{"formula": "c-diindium trioxide", "case": "defect pair of Hf substituting for In and Zr substituting for In", "xc": "HSE", "remark": "shallow levels aren't counted", "only stable defect charge [e]": 2}